Computed values

## InBSb2 (R3m)
DFT-PBEsol results
unit cell volume (hexagonal axes): 306.9 Å³
number of atoms in the cell: 12

## SbGa3Se4S2 (Cm, monoclinic)
DFT (r2SCAN) results
conventional cell volume: 528.0 Å³
number of formula units Z: 2
volume per atom: 26.40 Å³